Simulation summary

Zr3Pd4P4 (I-42m) by r2SCAN -> E_f -0.9 eV/atom
hexagonal Sr3SbAs2 (P-62m) by r2SCAN+rVV10 -> E_f -1.2 eV/atom